We ran r²SCAN on orthorhombic LuBiF6 (No. 31) and found that its calculated minimum direct band gap is 6.22 eV. We ran HSE on monoclinic KB5O7(OH)2 (No. 14) and found that its calculated minimum direct band gap is 8.04 eV.